First-principles data

| crystal | space group | method | result |
|---|---|---|---|
| willemite-II silicon nitride | - | PET-OMat-S+D3(BJ) (machine-learned potential) | unit cell volume 268.4 Å³; number of atoms in the cell 28; volume per atom 9.587 Å³ |
| TiIrCu4 | F-43m | PET-MAD-S 1.6 (machine-learned potential) | unit cell volume 299.1 Å³; number of formula units Z 4; volume per atom 12.46 Å³ |
| L12 Pt3Ga | - | DFT (PBE) | unit cell volume 61.24 Å³; number of atoms in the cell 4 |
| Ba2Ni3N2 | Aea2 | r2SCAN meta-GGA | unit cell volume 539.3 Å³; number of atoms in the cell 28 |
| mercury(II) hydride | P4_2/mnm | r2SCAN meta-GGA | unit-cell volume 97.88 Å³; number of atoms in the cell 6; volume per atom 16.31 Å³ |
| La4Au3Pb | Pmm2 | r2SCAN meta-GGA | conventional cell volume (Z = 1) 235.2 Å³ |
| YOsB2 | Pnma | r2SCAN meta-GGA | volume of the unit cell (Z = 4) 199.2 Å³ |
| calcium indate | Fd-3m | r2SCAN meta-GGA | unit cell volume 799.1 Å³; number of formula units Z 8 |
| NbPt | P4/mmm | r2SCAN+SOC | unit cell volume 32.24 Å³; number of atoms in the cell 2 |
| CH6F6N3Sb | R-3m | r2SCAN+D4 | unit-cell volume (hexagonal axes, 102 atoms) 1016 Å³ |
| K3NaN4Cl2 | Cm | HSEsol | unit-cell volume 425.4 Å³; number of formula units Z 2 |
| SnBiSbTe4 | R3m | DFT-LDA | unit cell volume (hexagonal axes, 21 atoms) 662.4 Å³ |
| zinc-blende mercuric selenide | F-43m | DFT (PBEsol) | volume of the conventional unit cell (8 atoms) 231.5 Å³; volume per atom 28.94 Å³ |
| PbSnSe2 | R3m | DFT-LDA | unit-cell volume (hexagonal axes) 376.6 Å³; number of formula units Z 3 |
| Na3Al14Ge2 | I4/mmm | r2SCAN+rVV10 | cell volume (38 atoms) 702.6 Å³ |
| Hf2S2SeTe | P3m1 | rev-vdW-DF2 | unit-cell volume 146.5 Å³; number of atoms in the cell 6 |